yttrium iron cobalt boride Y$_{2}$Fe$_{3}$CoB$_{4}$ (C222)
functional: MACE-MPA-0 (machine-learned potential)
unit cell volume: 245.5 Å³
number of formula units Z: 2

palladium selenide Pd$_{3}$Se (Cmcm)
functional: r²SCAN
unit-cell volume: 267.5 Å³
number of formula units Z: 4
volume per atom: 16.72 Å³

yttrium palladium arsenide YPdAs (Pnma)
functional: r²SCAN
unit cell volume (12 atoms): 231.0 Å³

Bi2ZrO4F2 (Aea2)
functional: HSE
unit cell volume (36 atoms): 563.8 Å³
volume per atom: 15.66 Å³

CsCl-type CdSc
functional: DFT-LDA
cell volume V: 40.49 Å³
number of formula units Z: 1
volume per atom: 20.25 Å³

RuCoNiAl$_{6}$ intermetallic (P3m1)
functional: PET-OMat-S (machine-learned potential)
volume of the unit cell (9 atoms): 141.6 Å³

tantalum tungsten oxide Ta$_{2}$WO$_{7}$ (Immm)
functional: r2SCAN+rVV10
cell volume V (Z = 2): 253.0 Å³

cadmium magnesium telluride CdMgTe$_{2}$ (R3m)
functional: PW91
unit-cell volume (hexagonal axes): 426.9 Å³
number of atoms in the cell: 12
volume per atom: 35.58 Å³

potassium copper tantalum sulfide KCu$_{2}$TaS$_{4}$ (Ama2)
functional: r2SCANh
cell volume: 761.0 Å³
number of atoms in the cell: 32

In$_{2}$ZnCu$_{2}$Se$_{3}$S$_{2}$ (Cm)
functional: r2SCAN+D3(BJ)-ATM
cell volume V (Z = 2): 450.7 Å³

Hf2CoPt9 (P4/mmm)
functional: r²SCAN
unit cell volume: 187.1 Å³
number of atoms in the cell: 12

PbFCl-type BaFCl
functional: PET-OMat-S (machine-learned potential)
unit cell volume: 145.9 Å³
number of formula units Z: 2

Li3CoMnO5 (C2/m)
functional: r²SCAN
cell volume V (40 atoms): 322.8 Å³
volume per atom: 8.070 Å³

cobalt palladium copper nitride CoPdCu$_{2}$N (P4/mmm)
functional: GGA-PBEsol
conventional cell volume (Z = 1): 54.74 Å³
volume per atom: 10.95 Å³

stibnite Sb$_{2}$S$_{3}$
functional: LAK
cell volume (20 atoms): 557.2 Å³
volume per atom: 27.86 Å³

hexagonal GaInO$_{3}$ (P6$_{3}$/mmc)
functional: SevenNet-l3i5 (machine-learned potential)
volume of the conventional unit cell (10 atoms): 119.9 Å³